First-principles data

At the r2SCAN level, a cubic LaFe4P12(211) slab (Im-3) (P-terminated, with Fe (out of Fe2P2), P, P and P beneath and, on the other side, P-terminated, with FeP2 (out of Fe2P2) and P beneath) shows an averaged surface energy E_surf of 1.83 J m-2 and a half the trace of the mean surface stress tensor (tensile positive) of 0.1 N/m.

According to r2SCAN, the (0001) surface of Ba3Mn2WO9 (P-3m1) (ending in half a plane of Mn over BaO3 and, on the other side, ending in half a plane of Mn over Ba) has an averaged surface energy E_surf of 1.16 J m-2 and a half the trace of the mean surface stress tensor (tensile positive) of -0.7 N/m.

According to r2SCAN, a cubic Laves phase LuAl2(111) slab (Lu-terminated, with Al beneath and, on the other side, terminated by 3 Al, with Lu beneath) has an averaged surface energy E_surf of 1.43 J m-2 and a half the trace of the mean surface stress tensor (tensile positive) of 1.4 N/m.

According to r2SCAN, a tetragonal AgCd2GaS4(110) slab (I-42m) (AgGaS2-terminated, with S beneath and, on the other side, S-terminated, with 2 Cd beneath) has an averaged surface energy E_surf of 0.47 J m-2 and a half the trace of the mean surface stress tensor (tensile positive) of 0.3 N/m.

According to r2SCAN, the (001) surface of CeIr2Si2 (I4/mmm) (ending in Ce over Si and, on the other side, ending in Si over 2 Ir) has an averaged surface energy E_surf of 1.51 J m-2 and a half the trace of the mean surface stress tensor (tensile positive) of 0.5 N/m.

At the r2SCAN level, a tetragonal LaYV2O8(101) slab (I-4m2) (Y-terminated, with 2 O beneath and, on the other side, La-terminated, with 2 O beneath) shows an averaged surface energy E_surf of 0.95 J m-2, an energy of occupied surface states above the valence band maximum of 0.34 eV and a half the trace of the mean surface stress tensor (tensile positive) of 0.4 N/m.

At the r2SCAN level, an orthorhombic Cu3PSe2S2(100) slab (Pmn21) (S-terminated, with 2 Cu beneath and, on the other side, CuPSe2-terminated, with S beneath) shows an averaged surface energy E_surf of 0.34 J m-2 and a half the trace of the mean surface stress tensor (tensile positive) of 0.6 N/m.

At the r2SCAN level, a C15 LuFe2(110) slab (Fd-3m) (Fe-terminated, with LuFe beneath and, on the other side, LuFe-terminated, with Fe beneath) shows an averaged surface energy E_surf of 1.83 J m-2 and a half the trace of the mean surface stress tensor (tensile positive) of 0.6 N/m.

According to r2SCAN, a triclinic La5Gd3O12(001) slab (P1) (LaO2-terminated, with La2O beneath and, on the other side, La3GdO6-terminated, with LaO2 and O beneath) has an averaged surface energy E_surf of 0.98 J m-2, an energy of occupied surface states above the valence band maximum of 0.23 eV, a surface LUMO depth below the bulk conduction band minimum of 0.52 eV and a half the trace of the mean surface stress tensor (tensile positive) of 0.4 N/m.

According to r²SCAN+rVV10, a cubic AgCr2Te4(110) slab (Fd-3m) (terminated by a half layer of Te, with Cr beneath and, on the other side, terminated by a half layer of Te, with AgCrTe2 beneath) has an averaged surface energy E_surf of 0.76 J m-2 and a half the trace of the mean surface stress tensor (tensile positive) of 0.1 N/m.

According to r2SCAN, a tetragonal HoOs2Si2(001) slab (I4/mmm) (Ho-terminated, with Si beneath and, on the other side, Si-terminated, with 2 Os beneath) has an averaged surface energy E_surf of 1.78 J m-2 and a half the trace of the mean surface stress tensor (tensile positive) of 0.2 N/m.

At the r2SCAN level, a cubic ZrNi4In(110) slab (F-43m) (terminated by 2 Ni, with ZrNi2In beneath and, on the other side, ZrNi2In-terminated, with 2 Ni beneath) shows an averaged surface energy E_surf of 2.00 J m-2 and a half the trace of the mean surface stress tensor (tensile positive) of 1.4 N/m.

At the r2SCAN level, a hexagonal HfZrAu2Ga2(10-10) slab (P-6m2) (terminated by 2 Ga, with HfZr beneath and, on the other side, terminated by 2 Au, with HfZr beneath) shows an averaged surface energy E_surf of 1.96 J m-2 and a half the trace of the mean surface stress tensor (tensile positive) of 3.4 N/m.

At the r2SCAN level, a monoclinic W3Mo(010) slab (P2/m) (WMo-terminated, with 2 W beneath and, on the other side, terminated by 2 W, with WMo beneath) shows an averaged surface energy E_surf of 3.41 J m-2 and a half the trace of the mean surface stress tensor (tensile positive) of 4.1 N/m.

At the r²SCAN+U level, the (011) surface of FeAlF5 (Immm) (ending in F over Fe and, on the other side, ending in F over AlF) shows an averaged surface energy E_surf of 0.88 J m-2, an energy of occupied surface states above the valence band maximum of 0.13 eV, a surface LUMO depth below the bulk conduction band minimum of 1.01 eV and a half the trace of the mean surface stress tensor (tensile positive) of 0.4 N/m.

At the r2SCAN level, a tetragonal Ba2RhO4(101) slab (I4/mmm) (terminated by a half layer of Ba, with O beneath) shows an averaged surface energy E_surf of 1.04 J m-2 and a half the trace of the mean surface stress tensor (tensile positive) of 1.6 N/m.